First-principles data

According to WC, periclase (MgO) has a calculated direct gap Eg,dir of 4.665 eV. Measurements on it find a band gap of 7.8 eV (rock-salt, approximate).
At the PBE level, Sc3InN4 [No. 139] shows a calculated direct gap Eg,dir of 0.740 eV.